{"compound": "intermetallic Ba2Mg2Zn15", "space_group": "R-3m, rhombohedral", "method": "DFT (r2SCAN)", "EFG tensor eigenvalue V_zz for Ba [×10²¹ V/m²]": 2.11, "Ba quadrupolar asymmetry parameter η_Q": 0.00, "Ba NQCC (absolute value) [MHz]": 12.0, "max. NQR freq. (Ba) [MHz]": 6.01, "EFG tensor eigenvalue V_zz for Mg [×10²¹ V/m²]": 0.43, "Mg quadrupolar asymmetry parameter η_Q": 0.00}
{"compound": "IrN2O7", "space_group": "P1", "method": "r2SCAN+rVV10", "net spin moment [μB/atom]": 0.0}
{"compound": "HfZrO4 (hafnium zirconate)", "space_group": "Pc, monoclinic", "system": "vacant Hf site, chemically ordered alloy", "method": "PBE0", "remark": "v_Hf(0) can rearrange into a lower defect; the host may rearrange around v_Hf(0); the host may rearrange around v_Hf(-1); v_Hf can rearrange into a lower defect", "charge-state transition level (0/−) referenced to the VBM [eV]": 1.94}
{"compound": "amorphous Sb34In11Te55", "method": "DFT (r2SCAN)", "remark": "a learned potential made the glass", "static relative permittivity": 41.561}
{"compound": "ruthenium gallium germanide RuGaGe", "space_group": "F-43m, cubic", "method": "DFT (PBEsol)", "Debye temperature from elastic constants [K]": 216.4}
{"compound": "RbNaSO4", "space_group": "P31c, trigonal", "method": "DFT (r2SCAN)", "average electron effective mass [m₀]": 0.58}
{"compound": "intermetallic La3NiGa3Sn2", "space_group": "P-62m, hexagonal", "method": "DFT (r2SCAN)", "real part of the relative permittivity at 633 nm": 0.54, "Im(ε) at 633 nm": 27}
{"compound": "copper nickel tin antimonide Cu4Ni2Sn3Sb3", "space_group": "R32, rhombohedral", "system": "ε_biax = +2% in the (11-20) plane", "method": "DFT (PBEsol)", "softest optical mode frequency at q = 0 (negative if unstable) [cm⁻¹]": 75.46}
{"compound": "Ga2SbSe4", "space_group": "P4/nnc", "method": "r2SCAN+rVV10", "mean atomic volume [A^3/atom]": 26}
{"compound": "PdSi on GaAs(110)", "method": "r2SCAN with HSE06 band edges", "remark": "this method failed a lab check: a barrier's change between two contacts on one III–V crystal; this method failed a lab check: a barrier's change between two nitrides or other such compounds on Si or Ge", "electron barrier height [eV]": 0.77, "hole barrier height [eV]": 0.46}
{"compound": "francium mercury telluride Fr2HgTe2", "space_group": "C2/m, monoclinic", "method": "r2SCAN + spin-orbit coupling", "spin splitting of the valence band [meV]": 0.00, "k-linear spin-splitting coefficient of the valence band [eV Å]": 0.00, "CB spin splitting [meV]": 0.00, "conduction-band spin-splitting coefficient α [eV Å]": 0.00}
{"compound": "tin sulfide Sn3S", "space_group": "Pmm2, orthorhombic", "method": "r2SCAN+rVV10", "Bader volume averaged over Sn sites [Å³]": 26.2, "Bader volume averaged over S sites [Å³]": 27.3}